Calculated properties

DFT (r2SCAN) gives KUF6 (R-3) a unit cell volume (hexagonal axes) of 383.1 Å³ and a number of atoms in the cell of 24.

DFT (r2SCAN) gives calcium orthostannate (Ca2SnO4) (Pbam) a unit cell volume (14 atoms) of 182.1 Å³.

DFT (r2SCAN) predicts that FeNi5 (C2/m) has a unit cell volume (12 atoms) of 128.6 Å³.

DFT-PBE predicts that HoAuSi (P63mc) has a unit cell volume of 122.3 Å³ and a number of atoms in the cell of 6.

DFT (r2SCAN) gives YCo4Sn6 (I-42m) a unit cell volume (Z = 2) of 413.3 Å³.

revTPSS predicts that Sc2SnTe (R3m) has a unit cell volume (hexagonal axes, 12 atoms) of 305.7 Å³.

HSEsol predicts that cubic Rb3Sb (Fm-3m) has a unit cell volume (Z = 4) of 661.4 Å³.

SevenNet-l3i5 (machine-learned potential) predicts that ZrRuSi (P21/m) (remark: doubtful: it relaxed to a cell whose proportions differ from the given one's by over 8%) has a unit cell volume of 98.57 Å³ and a number of atoms in the cell of 6.